{"formula": "Te2S6", "sg": "No. 14", "xc": "r2SCAN+rVV10", "cell volume V (32 atoms) [Å³]": 911.4, "volume per atom [Å³]": 28.48}
{"formula": "BaNiGe3", "sg": "I4mm", "xc": "r2SCAN", "conventional cell volume (10 atoms) [Å³]": 202.3, "volume per atom [Å³]": 20.23}
{"formula": "V4WIr5 intermetallic", "sg": "No. 123", "xc": "PBEsol", "unit cell volume [Å³]": 137.3, "number of formula units Z": 1, "volume per atom [Å³]": 13.73}
{"formula": "zinc tantalum niobium nitride (ZnTaNbN4)", "sg": "No. 74", "xc": "MACE-MPA-0 (machine-learned potential)", "conventional cell volume (Z = 4) [Å³]": 337.8, "volume per atom [Å³]": 12.06}
{"formula": "FeCo4Pd intermetallic", "sg": "No. 191", "xc": "PET-OMat-S (machine-learned potential)", "unit cell volume (6 atoms) [Å³]": 71.95, "volume per atom [Å³]": 11.99}
{"formula": "lithium nickel oxide (Li3Ni5O10)", "sg": "No. 1", "xc": "r2SCAN+U", "unit cell volume [Å³]": 165.4, "number of atoms in the cell": 18}
{"formula": "Ba2Sr2AsBiO", "sg": "No. 44", "xc": "vdW-DF3-opt2", "conventional cell volume [Å³]": 452.9, "number of atoms in the cell": 14}
{"formula": "hafnium tin oxide (Hf3SnO8)", "sg": "No. 2", "xc": "r2SCAN", "volume of the conventional unit cell [Å³]": 331.5, "number of atoms in the cell": 24, "volume per atom [Å³]": 13.81}